DFT results

At the PBE level, Si8Ta3Ti5 in Pmm2 shows a unit cell volume (Z = 1) of 242.2 Å³ and a volume per atom of 15.14 Å³.
At the HSE06 level, BaNb2O6 in P-3 shows a conventional cell volume of 140.7 Å³ and a number of atoms in the cell of 9.
According to LDA, PtS2Se2W in C2/m has a conventional cell volume of 231.1 Å³ and a number of atoms in the cell of 12.
At the r2SCAN+rVV10 level, C10H18MnN2O8 in P21/c shows a conventional cell volume of 726.2 Å³ and a number of formula units Z of 2.
At the PBEsol level, B2 MnNi in Pm-3m shows a unit cell volume of 23.63 Å³ and a number of formula units Z of 1.
According to r2SCAN+SOC, AsBa2 in I4/mmm has a unit-cell volume (Z = 4) of 457.5 Å³ and a volume per atom of 38.12 Å³.
According to PET-OMat-S (machine-learned potential), Sc3Y2Al2N7 in R-3m has a volume of the unit cell (hexagonal axes) of 484.4 Å³ and a number of atoms in the cell of 42.
At the r²SCAN level, Na2PtAu3 in R-3m shows a volume of the unit cell (hexagonal axes) of 351.5 Å³, a number of atoms in the cell of 18 and a volume per atom of 19.53 Å³.
According to vdW-DF3-opt2, Li2PbGeTe4 in I-42m has a unit cell volume of 471.2 Å³ and a number of formula units Z of 2.
According to PBEsol, B1 lanthanum phosphide has a unit cell volume (8 atoms) of 213.7 Å³.
At the HSE06+D3 level, ZrSe2 (zirconium diselenide) in P63mc shows a unit cell volume of 158.0 Å³ and a number of atoms in the cell of 6.
At the PET-OMat-S (machine-learned potential) level, CNNbZr in P4/mmm shows a unit cell volume (4 atoms) of 47.31 Å³.